At the rVV10 level, ZrHf2S2Se4 [C2, No. 5] shows a calculated band gap of 0.49 eV. According to HSE06@PBE, PbSO3 [P21/m] (+2.4% shear strain between [010] and [100]) has a calculated band gap of 4.36 eV. According to hybrid DFT (HSE06), CuVS2 [P63/mmc, No. 194] has a calculated band gap of 0.61 eV. According to WC, Mg3Zn2O5 [I4/mmm, No. 139] has a calculated band gap of 2.18 eV. According to hybrid DFT (HSE06), Sr2InRhO6 [P21/c, No. 14] has a calculated band gap of 1.47 eV. At the hybrid DFT (HSE06) level, Sr4PS2Cl [I4/mmm, No. 139] shows a calculated band gap of 1.95 eV. According to TASK, the (100) SrAuP surface [I-4m2, No. 119] (8.6 Å thin film) has a calculated band gap of 0.00 eV. At the hybrid DFT (HSE06) level, CsRbSn2O3 [R-3m, No. 166] ([1-100]–[0001] shear strain: +1.2%) shows a calculated band gap of 1.83 eV. At the hybrid DFT (HSE06) level, Pa2O4F [R-3m] shows a calculated band gap of 0.00 eV. According to hybrid DFT (HSE06), Rb2Nd2PaSe6 [C2/m, No. 12] (remark: 4f levels left out) has a calculated band gap of 2.04 eV. At the r2SCAN+rVV10 level, C15H14FNO4 [Pc] shows a calculated band gap of 4.24 eV. According to DFT (r2SCAN), Ta5FeRu4 [P4/mmm] has a calculated band gap of 0.00 eV. At the hybrid DFT (HSE06) level, inverse spinel copper(II) gallate [P4122, No. 91] shows a calculated band gap of 3.51 eV. Experimentally, CuGa2O4 (amorphous) has an optical gap of 3.59 eV (film, as-deposited by RF sputtering, not crystallized, Tauc plot). At the r2SCAN+U level, RbCdPuBr6 [P-31c, No. 163] shows a calculated band gap of 1.99 eV. At the HSE06, changed by as much as spin-orbit coupling changes the semilocal one level, rock-salt rubidium iodide [Fm-3m, No. 225] (geometry from r2SCAN plus rVV10 nonlocal correlation) shows a calculated band gap of 4.62 eV. As measured, it has a band gap of 6.1 eV (rocksalt). At the hybrid DFT (HSE06) level, CaIn2F8 [C2/m, No. 12] shows a calculated band gap of 6.90 eV.